Q: What does r²SCAN with HSE06 band edges give for Mg on Ga's site in GaAl3N4 [Cm] (in the growth that favours it most) (remark: further charges may be stable)?
A: The formation energy with Fermi level at valence band top (charge 0) is 2.08 eV and the formation energy with Fermi level at valence band top (charge -1) is 3.03 eV.

Task: estimate the DFT (r2SCAN) result for AuAg2Mg4 [R-3m].
Answer: interband ε2 (0.5 eV) 57, interband ε2 (0.75 eV) 55, interband ε2 (1 eV) 66, interband ε2 (1.25 eV) 38, interband ε2 (1.5 eV) 25 and interband ε2 (2 eV) 16

When Mn3O4 (I41/amd) is measured, the formation enthalpy is -1387 kJ/mol, or -2.054 eV/atom (298 K).
Q: What does DFT (r2SCAN) give for tetragonal spinel manganese(II,III) oxide?
A: The energy of formation is -2.09 eV per atom.

Task: estimate the DFT (r2SCAN) result for WTi [Cmmm].
Answer: highest mode slope 1.7 cm-1/GPa, highest mode Gruneisen parameter 1.23, least Gruneisen parameter of modes from 50 cm-1 0.86 and bulk modulus 203 GPa

Q: What does r²SCAN+rVV10 give for the 119Sn Mössbauer spectrum of SnAg2BaSe4 [I222]?
A: The isomer shift against CaSnO3 or SnO2 (Sn) is 1.59 mm/s, the quadrupole splitting (Sn) is 0.08 mm/s, the field gradient Vzz (Sn) is -0.85 ×10²¹ V/m² and the field gradient's asymmetry (Sn) is 0.83.

Task: estimate the r²SCAN+rVV10 shifted to the HSE06 gap result for Pb2SrO2Cl2 [C2/m].
Answer: refractive index at 589 nm (at 5° from a) 2.02, refractive index at 589 nm (nearly perpendicular to the ab plane) 2.08 and refractive index at 589 nm (along b) 2.13

Task: estimate the hybrid DFT (HSE06) result for the B vacancy (V_{B}) in Ba8Al10O41B12 [P-1] (site 2i at 0.07 0.43 0.33).
Answer: transition level above valence band (+1/-1) 2.61 eV, transition level below conduction band (+1/-1) 3.64 eV, transition level above valence band (-1/-2) 3.40 eV, transition level below conduction band (-1/-2) 2.84 eV, transition level above valence band (-2/-3) 3.81 eV and transition level below conduction band (-2/-3) 2.44 eV

Q: What does DFT (r2SCAN) give for M-gadolinium tantalate?
A: The mean on site force constant (Gd) is 214 N/m, the mean on site force constant (Ta) is 616 N/m and the mean on site force constant (O) is 227 N/m.

Q: What does DFT (r2SCAN) give for InIrLa2C [P4/mmm]?
A: The states at the Fermi level is 0.61 per eV per atom.

Task: estimate the DFT (r2SCAN) result for AuVHf2 [I4/mmm].
Answer: volume 18.9 Å³ per atom

Task: estimate the hybrid DFT (HSE06) result for GaCd2CuTe4 [I-4].
Answer: calculated band gap 1.32 eV

Q: What does PET-MAD-S 1.6 (machine-learned potential) give for Ta4C3P [R-3m]?
A: The volume is 12.3 Å³ per atom.

Q: What does r²SCAN+rVV10 give for trigonal SiO2(01-11) on GeS(100)?
A: The shortest distance across is 1.82 Å.

Task: estimate the r²SCAN+rVV10 result for aluminum vanadate (AlVO4) [R-3].
Answer: energy of formation -2.79 eV per atom

Q: What does DFT (r2SCAN) give for Sn2Zn3Te5 [C2/m]?
A: The lowest optical phonon at the zone centre (negative if imaginary) is -70.80 cm⁻¹.

Task: estimate the DFT (r2SCAN) result for AlBa2Ge3 [Pmm2].
Answer: states at the Fermi level 0.45 per eV per atom

Q: What does DFT (r2SCAN) give for Co3Ti2Si(0001) [P63/mmc] (top layer 3 Co, then Ti)?
A: The work function is 4.99 eV.

Q: What does r²SCAN+rVV10 give for UCeNa2Se4 [P2/m]?
A: The net moment is 0.00 μB per atom.

Task: estimate the DFT (r2SCAN) result for Ga4Ti2Tb [I4/mmm].
Answer: elastic constant (C11) 200 GPa, elastic constant (C12) 79.8 GPa, elastic constant (C13) 49.5 GPa, elastic constant (C33) 171 GPa, elastic constant (C44) 44.4 GPa and elastic constant (C66) 96.7 GPa

Task: estimate the r²SCAN+rVV10 result for InNaBr4 [P212121].
Answer: energy above hull 35 meV/atom, cohesive energy 2.85 eV/atom and density 4.04 g/cm³

Q: What does DFT (r2SCAN) give for schiavinatoite (NbBO4) (at 600 K)?
A: The cubic forces at classical thermal displacements percent of harmonic is 14, the four phonon percent of heat carrying phonons scattering is 5 and the tunnelling percent of conductivity is 5.

Q: What does r²SCAN+rVV10 give for aluminum boron silicon strontium oxide glass (B/(Al+B+Si+Sr) = 0.25, Si/(Al+B+Si+Sr) = 0.16, Sr/(Al+B+Si+Sr) = 0.05) (remark: a learned potential made the glass)?
A: The harmonic heat capacity (500 K) is 0.988 J/(g K) and the harmonic heat capacity (600 K) is 1.05 J/(g K).

Task: estimate the DFT-PBEsol result for Pt2Pd2Cd [Immm].
Answer: volume 15.4 Å³ per atom

Q: What does DFT (r2SCAN) give for Pt2HoSi [Pnma]?
A: The absorption of a small sphere in water (400 to 700 nm) is 14 μm²/μm³ and the absorption of a small sphere in water (700 to 1350 nm) is 5.2 μm²/μm³.

Q: What does DFT (r2SCAN) give for GaZn2Ag [R3m]?
A: The field gradient Vzz (Ag) is 1.36 ×10²¹ V/m², the field gradient's asymmetry (Ag) is 0.00, the field gradient Vzz (Ga) is -4.66 ×10²¹ V/m², the field gradient's asymmetry (Ga) is 0.00, the quadrupole coupling size (Ga) is 19.3 MHz and the highest NQR line (Ga) is 9.64 MHz.

Task: estimate the r²SCAN+rVV10 with HSE06 band edges result for Si on Al's site in Cu2Al2Te3Se [C2] (in the growth that favours it most).
Answer: formation energy with Fermi level in mid gap 1.13 eV

Task: estimate the DFT (r2SCAN) result for the (01-12) surface of Nd3YAl4O12 [R-3c].
Answer: surface energy 1.59 J/m²

Q: What does r²SCAN+rVV10 give for MnSr2GeSe5 [Cmc21]?
A: The band centre from the Fermi level (filled shells, Se 4p) is -2.59 eV.

Q: What does r²SCAN+rVV10 with HSE06 band edges give for the S self-interstitial (S_{i}) in Al2Mg2S5 [P-3m1] (in the growth that favours it most) (remark: further charges may be stable)?
A: The formation energy with Fermi level in mid gap is 1.91 eV.

Q: What does DFT (r2SCAN) give for a (10-10)-oriented surface of dimolybdenum nitride (Mo2N) [P63/mmc] (top layer Mo2N, then Mo2N)?
A: The tensile surface stress averaged over directions is 2.0 N/m.

Task: estimate the r²SCAN + spin-orbit coupling result for La2CN3Br [Cmmm].
Answer: valence spin splitting 0.00 meV, valence spin splitting coefficient α 0.00 eV Å, conduction spin splitting 0.00 meV and conduction spin splitting coefficient α 0.00 eV Å

Q: What does DFT (LDA) give for C26H12Br4FeO2S12 [C2/c] (-2% biaxial strain in the (001) plane)?
A: The net moment is 0.09 μB per atom.